Computed values

- CsNa$_2$P (Pmmn): hybrid DFT (HSE06) cell volume V (Z = 2) 255.5 Å³
- BeGa$_2$GeN$_4$ (I-4): DFT (r2SCAN) volume of the conventional unit cell 164.0 Å³, number of atoms in the cell 16
- MgLi$_2$SnSSe$_3$ (Cm): DFT (r2SCAN) conventional cell volume 394.3 Å³, number of atoms in the cell 16, volume per atom 24.64 Å³
- NaAuBr2 (R-3m): WC unit cell volume (hexagonal axes, 12 atoms) 295.9 Å³
- NaLaHf$_2$O$_6$ (Imm2): DFT (r2SCAN) unit-cell volume 262.7 Å³, number of formula units Z 2
- LaAlF$_6$ (Fm-3m): DFT-PBEsol volume of the conventional unit cell (Z = 4) 561.7 Å³, volume per atom 17.55 Å³
- pseudobrookite-type Al$_2$TiO$_5$: DFT-PBEsol unit-cell volume 325.2 Å³, number of atoms in the cell 32, volume per atom 10.16 Å³
- Ta$_2$ZrMoP$_4$ (P3m1): hybrid DFT (HSE06) unit cell volume (8 atoms) 126.9 Å³, volume per atom 15.87 Å³
- MgCdZnS3 (P3m1): DFT-PBEsol unit cell volume (Z = 1) 132.9 Å³
- NiPdSe$_3$ (P2$_1$/m): DFT (r2SCAN) unit cell volume (Z = 2) 206.2 Å³
- ordered CdS$_{0.5}$Se$_{0.5}$ (P-6m2): PBEsol+D3 volume of the conventional unit cell 83.13 Å³, number of atoms in the cell 4, volume per atom 20.78 Å³
- Bi$_2$Se$_3$ (Pnma): DFT-PBE unit-cell volume (20 atoms) 607.5 Å³
- ScMnRuSi$_2$ (I-4m2): DFT (r2SCAN) cell volume (10 atoms) 153.2 Å³
- NaBa$_2$Ag$_3$S$_4$ (P-4m2): DFT (r2SCAN) conventional cell volume (10 atoms) 231.0 Å³
- Zn3Cr2O8 (Cmce): r²SCAN+U conventional cell volume 566.8 Å³, number of formula units Z 4, volume per atom 10.90 Å³
- TaPd2Pt (I4/mmm): DFT (r2SCAN) volume of the unit cell (8 atoms) 122.6 Å³